Simulation summary

Formula, Symmetry, Method, Result
YAu4Ga, P2/m, r2SCAN meta-GGA, unit cell volume (Z = 1) 117.2 Å³; volume per atom 19.53 Å³
C₃H₅BrN₂O, "P2₁/c, No. 14", r2SCAN+rVV10, unit cell volume (48 atoms) 524.2 Å³
V4B2SnGe, P-6m2, HSE06 hybrid DFT, unit cell volume 102.6 Å³; number of atoms in the cell 8
scandium silicide (Sc₂Si), "Cmcm, No. 63", DFT (PBEsol), unit cell volume (Z = 4) 237.7 Å³
lithium cerium protactinium selenide (Li₂CePaSe₄), "P2/m, No. 10", r2SCAN meta-GGA, unit cell volume 196.8 Å³; number of atoms in the cell 8; volume per atom 24.60 Å³
VSTe, P2/m, rVV10, unit cell volume 131.2 Å³; number of atoms in the cell 6
lanthanum yttrium platinum germanide (LaYPtGe), "Amm2, No. 38", DFT (PBEsol), unit cell volume (Z = 2) 190.3 Å³
SrFBr, P63/mmc, SevenNet-l3i5 (machine-learned potential), unit cell volume 142.9 Å³; number of atoms in the cell 6; volume per atom 23.82 Å³
Li₂CoOS, "Pmma, No. 51", r2SCAN meta-GGA, unit cell volume 114.4 Å³; number of atoms in the cell 10
LiP3O8, C2/m, SevenNet-0 (machine-learned potential), unit cell volume (24 atoms) 284.4 Å³; volume per atom 11.85 Å³
Ga₂Si₃O₈, "P1̄, No. 2", r2SCAN meta-GGA, unit cell volume (Z = 2) 371.8 Å³; volume per atom 14.30 Å³
lithium aluminum selenide, "P3̄m1, No. 164", AM05, unit cell volume (Z = 1) 73.98 Å³
KCu3S2, C2/m, r2SCAN+rVV10, unit cell volume (24 atoms) 416.9 Å³
titanium vanadium ruthenium silicide (TiV₁₀RuSi₄), "I4̄2m, No. 121", r2SCAN meta-GGA, unit cell volume (Z = 2) 414.1 Å³; volume per atom 12.94 Å³
titanium niobium vanadium selenide (Ti₂NbVSe₈), "Pmmm, No. 47", DFT-LDA, unit cell volume (Z = 1) 259.1 Å³; volume per atom 21.59 Å³
WNb intermetallic, "Cmmm, No. 65", optB86b-vdW, unit cell volume 66.70 Å³; number of atoms in the cell 4